Calculations on Hf11N12 (P-3m1) with PBEsol yield a volume of the conventional unit cell of 265.7 Å³, a number of atoms in the cell of 23 and a volume per atom of 11.55 Å³.

With r2SCAN, we obtain for Sc₂Ni₂Ge₃ (Cmcm) a volume of the unit cell of 439.9 Å³, a number of formula units Z of 4 and a volume per atom of 15.71 Å³.

Calculations on HfNbWC₃ (P3m1) with PET-MAD-S 1.6 (machine-learned potential) yield a unit cell volume of 67.65 Å³ and a number of formula units Z of 1.

Calculations on BaAg₂As₄ (I4/mmm) with r²SCAN+rVV10 yield a volume of the unit cell of 361.9 Å³ and a number of formula units Z of 2.

With r2SCAN, we obtain for α-Ta2C (P-3m1) a volume of the conventional unit cell of 41.52 Å³ and a number of atoms in the cell of 3.

With optB86b-vdW, we obtain for AgInSn (P42/mmc) a unit cell volume (6 atoms) of 149.1 Å³.

With r²SCANh, we obtain for Fr₂SiS₃ (P4₂/m) a cell volume V (Z = 4) of 896.9 Å³.

With PBE, we obtain for VNbCN (P4/mmm) a unit-cell volume (Z = 1) of 40.12 Å³.

With PET-MAD-S 1.6 (machine-learned potential), we obtain for HfNb2VC4 (R3m) a unit cell volume (hexagonal axes) of 263.2 Å³ and a number of formula units Z of 3.

With rigid-ion Morse (force field), we obtain for MgZnSi₂O₆ (C2/c) a cell volume of 444.2 Å³ and a number of formula units Z of 4.

With PET-OMat-S (machine-learned potential), we obtain for Cu₃SbTe₂S₂ (P1) a conventional cell volume (Z = 1) of 190.3 Å³.

Calculations on Mn₄VS₈ (F4̄3m) with r2SCAN yield a volume of the unit cell of 984.9 Å³ and a number of atoms in the cell of 52.

Calculations on BaMgF₄ (Cmc2₁) with r²SCAN+rVV10 yield a volume of the unit cell (Z = 4) of 340.6 Å³ and a volume per atom of 14.19 Å³.

With r2SCAN, we obtain for InGa₂Al₃As₆ (Pmm2) a conventional cell volume (12 atoms) of 284.4 Å³.

Calculations on GeSbBr₈ (P4₂/nnm) with r²SCAN+rVV10 yield a conventional cell volume of 733.0 Å³, a number of atoms in the cell of 20 and a volume per atom of 36.65 Å³.

Calculations on Bi4HgS7 (Cm) with r²SCAN+rVV10 yield a unit cell volume (24 atoms) of 607.4 Å³ and a volume per atom of 25.31 Å³.